With DFT-r2SCAN, we obtain for the ZnTe(001)/Sm interface an interface energy of -2.66 J/m².

Calculations on the Si(100)/TiSb interface with DFT-r2SCAN yield an interface energy of 0.75 J/m².

Calculations on Cr on AlSb(001) with DFT-r2SCAN yield an interface energy of 1.52 J/m².

Calculations on Ti2AlN on ZnTe(001) with DFT-r2SCAN yield an interface energy of -0.374 J/m².

Calculations on the AlN(10-10)/Mg3La interface with DFT-r2SCAN yield an interface energy of 1.41 J/m².

With DFT-r2SCAN, we obtain for the AlN(10-10)/OsO2 interface an interface energy of -0.67 J/m².

With DFT-r2SCAN, we obtain for the AlN(000-1)/HfNi2Ga interface an interface energy of 1.68 J/m².

With DFT-r2SCAN, we obtain for the AlGaN2(0001)/YIn interface an interface energy of 0.11 J/m².